DFT results

According to DFT-PBEsol, the potassium lithium cadmium oxide KLiCdO$_2$ (#12) (remark: doubtful) has a directional harmonic mean hole mass ⟨1/m$_h$*⟩⁻¹ of 2.347 m0.

At the N12 level, Cu$_2$Ga$_2$STe$_3$ (#5) shows a directional harmonic mean hole mass ⟨1/m$_h$*⟩⁻¹ of 0.225 m0, a G$_{Hill}$ of 28.17 GPa, an isotropic Young's modulus in the Voigt–Reuss–Hill (VRH) scheme of 72.63 GPa, a VRH Poisson's ratio of 0.289 and a polycrystalline longitudinal elastic wave velocity v$_l$ of 4.064 km s⁻¹.

At the rev-vdW-DF2 level, selenium monosulfide (SeS) (#1) ((001)-plane biaxial strain: +3%) (remark: doubtful: it relaxed to a cell whose proportions differ from the given one's by over 8%) shows a directional harmonic mean hole mass ⟨1/m$_h$*⟩⁻¹ of 0.462 m0, an E(ε) − E(0) of 2.362 meV per atom and a direction-averaged in-plane stress σ$_{ip}$ (positive for tension) of 0.563 GPa.

At the PBEsol+D3 level, Al6Se5S (P3m1) (-1.5% biaxial strain in the (0001) plane) shows a directional harmonic mean hole mass ⟨1/m$_h$*⟩⁻¹ of 0.643 m0.